Ca2SrO3 (P-3m1) | LDA (remark: without LO-TO splitting) | top optical phonon: 509 cm⁻¹
ordered Ge0.625Si0.375 (R3m), +1.2% uniaxial deformation along [11-20] | GFN1-xTB (tight binding) (remark: without LO-TO splitting) | top optical phonon: 328 cm⁻¹
TiNbMoCu (F-43m), +1% biaxial strain in the (001) plane, other dimensions held | r²SCAN (remark: without LO-TO splitting) | top optical phonon: 230 cm⁻¹
Y2PdO4 (Pbca) | r²SCAN (remark: without LO-TO splitting) | top optical phonon: 607 cm⁻¹
Li2PbTe3 (Imm2) | PET-OMat-S (machine-learned potential) (remark: without LO-TO splitting) | top optical phonon: 321 cm⁻¹
MgCdZn2S4 (P-42m), +2% biaxial strain in the (001) plane, other dimensions held | r²SCAN (remark: without LO-TO splitting) | top optical phonon: 331 cm⁻¹
Ba2SnPbO6 (C2/m), -1% uniaxial deformation along [100] | MACE-MPA-0 (machine-learned potential) (remark: without LO-TO splitting) | top optical phonon: 644 cm⁻¹
MgNbOsGa (F-43m) | HSE (remark: without LO-TO splitting) | top optical phonon: 338 cm⁻¹
BaEu3Zn2 (P4mm) | GGA-PBEsol (remark: without LO-TO splitting) | top optical phonon: 125 cm⁻¹
Zr2TiCu3 (P4/mmm) | GGA-PBEsol (remark: without LO-TO splitting) | top optical phonon: 227 cm⁻¹
ordered CaMgSi0.5Ge0.5 (Pmc2_1) | MACE-MPA-0 (machine-learned potential) (remark: without LO-TO splitting) | top optical phonon: 263 cm⁻¹
Co2AgCu (P4mm) | PET-OMat-S (machine-learned potential) (remark: without LO-TO splitting) | top optical phonon: 254 cm⁻¹